r2SCAN+rVV10 gives SrAgTe₂Se₄ in I-42m a mean Bader basin volume (Ag) of 21.0 Å³, a mean Bader basin volume (Sr) of 20.1 Å³, a mean Bader basin volume (Te) of 28.3 Å³ and a mean Bader basin volume (Se) of 29.1 Å³.

r2SCAN gives Ba₂MgCu₃Sn₄ in P-4m2 a mean Bader basin volume (Ba) of 26.9 Å³, a mean Bader basin volume (Mg) of 7.6 Å³, a mean Bader basin volume (Cu) of 19.5 Å³ and a mean Bader basin volume (Sn) of 31.8 Å³.

r2SCAN predicts that GdCr2Si2 in I4/mmm has a mean Bader basin volume (Gd) of 17.3 Å³, a mean Bader basin volume (Cr) of 13.6 Å³ and a mean Bader basin volume (Si) of 20.9 Å³.

r2SCAN+rVV10 gives Ba2PbPuS5 in Cmc21 a mean Bader basin volume (Ba) of 26.9 Å³, a mean Bader basin volume (Pb) of 25.4 Å³, a mean Bader basin volume (Pu) of 19.9 Å³ and a mean Bader basin volume (S) of 30.3 Å³.

r2SCAN+rVV10 gives C15H11ClLiN3O4 in P-1 a mean Bader basin volume (Li) of 3.2 Å³, a mean Bader basin volume (C) of 10.2 Å³, a mean Bader basin volume (O) of 17.0 Å³, a mean Bader basin volume (N) of 14.7 Å³, a mean Bader basin volume (H) of 6.3 Å³ and a mean Bader basin volume (Cl) of 5.3 Å³.

r2SCAN predicts that Cu₂PtSi in Imm2 has a mean Bader basin volume (Cu) of 10.4 Å³, a mean Bader basin volume (Pt) of 17.9 Å³ and a mean Bader basin volume (Si) of 11.8 Å³.

r2SCAN predicts that La₂Cu₃ZnGa₄ in P-4m2 has a mean Bader basin volume (La) of 22.1 Å³, a mean Bader basin volume (Cu) of 17.0 Å³, a mean Bader basin volume (Zn) of 16.7 Å³ and a mean Bader basin volume (Ga) of 18.5 Å³.

r2SCAN gives Pd4Bi3 in I4/mmm a mean Bader basin volume (Pd) of 18.7 Å³ and a mean Bader basin volume (Bi) of 22.1 Å³.